Simulation summary

SnO2 (P3_221) | PBEsol | unit cell volume: 148.1 Å³ | number of atoms in the cell: 9 | volume per atom: 16.45 Å³